[LDA+U] orthorhombic Cs₂CuMnI₅Cl (Fmm2, No. 42) (remark: another spin order may be lower): magnetic moment per formula unit = 4.0 μB
[r²SCAN] hexagonal tin tantalum sulfide SnTa₃S₆ (P6₃/mcm, No. 193): net magnetisation = 0.00 μB per formula unit
[r2SCAN+rVV10] orthorhombic strontium yttrium bismuth selenide Sr₂YBiSe₅ (Pnma, No. 62): magnetic moment per formula unit = 0.00 μB
[r²SCAN] monoclinic Ni-Rh compound Ni₃Rh₇ (C2/m, No. 12): net magnetic moment = 6.39 μB/formula unit
[LDA] Co5Ni2Si2Ge2 (P3m1) (remark: another spin order may be lower): total spin moment = 0.84 μB per formula unit
[r²SCAN] tetragonal cadmium manganese oxide CdMn₂O₄ (I4₁/a, No. 88): net magnetic moment = 0.00 μB per formula unit
[r2SCAN+rVV10] rhombohedral rubidium sodium niobium oxide RbNaNb₂O₆ (R3m, No. 160): net magnetic moment = 0.00 μB/formula unit
[PBEsol] tetragonal magnesium manganese oxide MgMnO₂ (P4/mmm, No. 123) (remark: not the ground state): net magnetisation = 3.14 μB per formula unit